DFT results

According to DFT-r2SCAN, monoclinic NaPd2O4 in Pm, no. 6 has a mass density of 5.40 g/cm³ and an E_coh of 3.75 eV per atom.
At the DFT-r2SCAN level, cubic LaPd3B in Pm-3m, no. 221 shows a mass density of 9.20 g/cm³, an energy above the convex hull of competing phases of 174 meV per atom, an E_coh of 5.04 eV per atom and a DOS at the Fermi level of 0.79 per eV per atom.
At the DFT-r2SCAN level, Mn2O3 in Immm shows a mass density of 4.95 g/cm³, an energy above the convex hull of competing phases of 83 meV per atom, an E_coh of 4.98 eV per atom and a DOS at the Fermi level of 0.24 per eV per atom. Measurements on Mn2O3 (Ia-3) find a cohesive energy of 2267.9 kJ/mol (enthalpy of atomisation at 298 K). Measurements on Mn2O3 (α, Ia-3) find a density of 4.89 g/cm³ (298 K).
At the r²SCAN+rVV10 level, trigonal SrGeTeO6 in P312, no. 149 shows a mass density of 5.31 g/cm³, an energy above the convex hull of competing phases of -54 meV per atom and an E_coh of 4.88 eV per atom.
According to optB86b-vdW, orthorhombic BiSCl in Pnma, no. 62 has a mass density of 5.59 g/cm³ and an energy above the convex hull of competing phases of 28 meV per atom. Experiment gives it a density of 6.04 g/cm³ (298 K, X-ray).
According to DFT-r2SCAN, BaAuTl3 in I4mm has a mass density of 10.36 g/cm³, an energy above the convex hull of competing phases of 4 meV per atom, an E_coh of 2.75 eV per atom and a DOS at the Fermi level of 0.52 per eV per atom.
At the DFT-r2SCAN level, ZrTi3As2 in I4mm shows a mass density of 6.31 g/cm³, an energy above the convex hull of competing phases of 20 meV per atom, an E_coh of 5.25 eV per atom and a DOS at the Fermi level of 0.51 per eV per atom.
According to r²SCAN+U, tetragonal Ba2CoTaO6 in I4/mmm, no. 139 has a mass density of 7.61 g/cm³ and an energy above the convex hull of competing phases of 27 meV per atom.
According to optB86b-vdW, vacancy-ordered double perovskite Cs2TeI6 has a mass density of 4.83 g/cm³ and an energy above the convex hull of competing phases of -81 meV per atom. When it is measured, the density is 4.83 g/cm³ (K2PtCl6 type, calculated from X-ray cell, X-ray powder diffraction).
According to DFT-r2SCAN, tetragonal Cs2InBi in P4_1, no. 76 has a mass density of 4.97 g/cm³ and an E_coh of 1.93 eV per atom.
At the DFT-r2SCAN level, monoclinic K2NaNbO4 in P2_1/m, no. 11 shows a mass density of 3.10 g/cm³ and an E_coh of 4.96 eV per atom.
According to DFT-PBE, tetragonal IrSiO4 in P-42_1m, no. 113 has a mass density of 8.32 g/cm³, an energy above the convex hull of competing phases of 182 meV per atom, an E_coh of 5.67 eV per atom and a DOS at the Fermi level of 0.37 per eV per atom.